{"formula": "CrMn2O6W", "sg": "P1", "xc": "r2SCAN+U", "total spin moment per formula unit [μB]": 6.0}
{"formula": "TaW5", "sg": "Cmmm", "xc": "r²SCAN", "total spin moment per formula unit [μB]": 0.00}
{"formula": "Hf4SSe9V", "sg": "P3m1", "xc": "vdW-DF2", "remark": "another spin order may be lower", "total spin moment per formula unit [μB]": 1.08}
{"formula": "CaF5Tl", "sg": "C2/c", "xc": "r2SCAN+rVV10", "total spin moment per formula unit [μB]": 0.00}
{"formula": "Ga2Pd3SbZr3", "sg": "P3m1", "xc": "r²SCAN", "total spin moment per formula unit [μB]": 0.00}
{"formula": "Mn2MoSeTe5", "sg": "Cm", "xc": "rVV10", "remark": "doubtful; another spin order may be lower", "total spin moment per formula unit [μB]": 2.09}
{"formula": "rutile manganese dioxide", "xc": "LDA", "remark": "not the ground state", "total spin moment per formula unit [μB]": 3.00}
{"formula": "HfLi6MgO6", "sg": "R3", "xc": "r²SCAN", "total spin moment per formula unit [μB]": 0.00}
{"formula": "Be5H12K2", "sg": "Cm", "xc": "r²SCAN", "total spin moment per formula unit [μB]": 0.00}
{"formula": "N3Th2V", "sg": "Immm", "xc": "r²SCAN", "total spin moment per formula unit [μB]": 0.00}
{"formula": "As7Fe3NiSb", "sg": "Pm", "xc": "AM05", "remark": "another spin order may be lower", "total spin moment per formula unit [μB]": 0.89}
{"formula": "Ti9O17", "sg": "Cmcm", "xc": "r²SCAN", "remark": "the magnetic order is undecided", "total spin moment per formula unit [μB]": 0.00}
{"formula": "Al3P2S2Tl", "sg": "P3m1", "xc": "rev-vdW-DF2", "total spin moment per formula unit [μB]": 0.00}
{"formula": "Ta3MoFe2", "sg": "P4/mmm", "xc": "r²SCAN", "total spin moment per formula unit [μB]": 0.00}
{"formula": "Sn2(PO4)Cl (tin(II) chloride phosphate)", "sg": "Ama2", "xc": "r²SCAN", "total spin moment per formula unit [μB]": 0.00}
{"formula": "Be(OH)2 (beryllium hydroxide)", "sg": "P212121", "xc": "r2SCAN+rVV10", "total spin moment per formula unit [μB]": 0.00}
{"formula": "VSe2 (vanadium diselenide)", "sg": "R3m", "xc": "r2SCAN+D3(BJ)", "remark": "other calculations of this phase find no net moment", "total spin moment per formula unit [μB]": 1.04}
{"formula": "Br6KV2", "sg": "P-31m", "xc": "LDA", "remark": "another spin order may be lower", "total spin moment per formula unit [μB]": 5.00}
{"formula": "Fe4O24P7", "sg": "P-1", "xc": "r2SCAN+U", "remark": "the magnetic order is undecided", "total spin moment per formula unit [μB]": 5.00}
{"formula": "AgCsPt", "sg": "P42/mmc", "xc": "r²SCAN", "remark": "the magnetic order is undecided", "total spin moment per formula unit [μB]": 0.34}
{"formula": "O5PSb", "sg": "C2/c", "xc": "HSE06", "total spin moment per formula unit [μB]": 0.00}
{"formula": "Bi4SnSe7", "sg": "P-3m1", "xc": "r2SCAN+rVV10", "total spin moment per formula unit [μB]": 0.00}
{"formula": "HfLa2O4", "sg": "Cm", "xc": "r²SCAN", "remark": "the magnetic order is undecided", "total spin moment per formula unit [μB]": 0.25}
{"formula": "AgCa2CoN", "sg": "P4/mmm", "xc": "r²SCAN", "total spin moment per formula unit [μB]": 0.00}